Calculated properties

## Nb4B2SnSb in P-6m2
PBEsol results
unit-cell volume (8 atoms): 128.7 Å³
volume per atom: 16.09 Å³

## tetragonal intermetallic La3Au2Zn in P4/mmm
MACE-MPA-0 (machine-learned potential) results
conventional cell volume: 161.6 Å³
number of atoms in the cell: 6

## tetragonal intermetallic WIr2Al in P4/mmm
PBEsol results
volume of the unit cell: 56.15 Å³
number of atoms in the cell: 4

## monoclinic RuNiGeSi in Pm
PBE results
volume of the unit cell: 109.4 Å³
number of formula units Z: 2
volume per atom: 13.67 Å³

## orthorhombic cadmium zinc telluride (CdZnTe2) in Pmc2_1
HSE06 results
unit cell volume: 256.2 Å³
number of formula units Z: 2
volume per atom: 32.02 Å³

## tetragonal intermetallic Ni2PdPt in P4/mmm
r2SCAN results
unit-cell volume: 52.00 Å³
number of atoms in the cell: 4
volume per atom: 13.00 Å³

## orthorhombic Ba4O2TeSe in Amm2
PBEsol results
cell volume V: 491.6 Å³
number of atoms in the cell: 16

## Mo3Al5 in Fmm2
PBEsol results
remark: doubtful: it relaxed to a cell whose proportions differ from the given one's by over 8%
unit cell volume (32 atoms): 487.1 Å³

## monoclinic strontium calcium magnesium antimonide (Sr8Ca15MgSb16) in Cm
HSEsol results
unit cell volume: 2805 Å³
number of atoms in the cell: 80

## Ni2AsBr in P-4m2
PBE results
cell volume (4 atoms): 76.00 Å³
volume per atom: 19.00 Å³

## CsCl-type IrGa
PET-OMat-S (machine-learned potential) results
cell volume: 28.59 Å³
number of atoms in the cell: 2

## hexagonal intermetallic ZrPt3 in P6_3/mmc
r2SCAN results
volume of the conventional unit cell: 130.3 Å³
number of atoms in the cell: 8

## monoclinic AgCO2 in C2/m
r2SCAN+D4 results
unit cell volume: 189.3 Å³
number of atoms in the cell: 16

## Sr2CuO3 in Immm
MACE-MPA-0 (machine-learned potential) results
cell volume V (Z = 2): 179.3 Å³
volume per atom: 14.94 Å³

## orthorhombic intermetallic Pd2NiZn in Pmm2
PBE results
unit cell volume (Z = 1): 55.35 Å³

## antiperovskite La3InN
LDA results
unit cell volume: 126.6 Å³
number of atoms in the cell: 5

## trigonal (NH4)6Sb4(SO4)3F12 in P3
HSE06+D3 results
unit cell volume: 1868 Å³
number of formula units Z: 3

## rhombohedral YZnPO in R-3m
rMS-RPBEl results
volume of the conventional unit cell (hexagonal axes): 401.0 Å³
number of formula units Z: 6

## hexagonal Ag2V3S6Te in P-62m
SevenNet-0 (machine-learned potential) results
unit cell volume: 213.1 Å³
number of formula units Z: 1
volume per atom: 17.75 Å³

## orthorhombic In2AlAs2N in Imm2
BEEF-vdW results
conventional cell volume (12 atoms): 266.7 Å³
volume per atom: 22.22 Å³

## AgTaTe2 in P63mc
r2SCAN+rVV10 results
volume of the conventional unit cell: 196.8 Å³
number of atoms in the cell: 8

## tetragonal magnesium gold cobalt carbide (MgAu2CoC) in P4/mmm
MS2 results
cell volume (Z = 1): 71.50 Å³

## CaSiF6 in Fm-3m
r2SCAN0 results
unit-cell volume: 480.6 Å³
number of atoms in the cell: 32

## monoclinic lanthanum gold gallium oxide (LaAu2GaO4) in C2/m
HSE06 results
volume of the unit cell (16 atoms): 250.2 Å³

## Al7P6Sb in Cm
PBEsol results
unit cell volume (28 atoms): 602.8 Å³

## hexagonal zirconium indium carbide (Zr6In3C4) in P6_3/mmc
r2SCAN results
unit-cell volume (Z = 2): 450.1 Å³

## orthorhombic K2BaCuGaSi3 in Pmn2_1
r2SCANh results
unit cell volume (Z = 2): 454.1 Å³

## hexagonal HfSiC2 in P6_3mc
PBE results
volume of the unit cell: 106.0 Å³
number of formula units Z: 2

## cubic potassium mercury hydride (KHgH3) in Pm-3m
PET-MAD-S 1.6 (machine-learned potential) results
volume of the conventional unit cell (Z = 1): 66.49 Å³

## cubic intermetallic HfZrZn2 in Fm-3m
revTPSS results
volume of the conventional unit cell: 276.1 Å³
number of formula units Z: 4

## ReO3-type ScF3
MACE-MPA-0 (machine-learned potential) results
volume of the conventional unit cell: 67.76 Å³
number of atoms in the cell: 4

## triclinic RbSb2Se4 in P-1
PBEsol results
remark: doubtful: it relaxed to a cell whose proportions differ from the given one's by over 8%
unit cell volume: 403.8 Å³
number of formula units Z: 2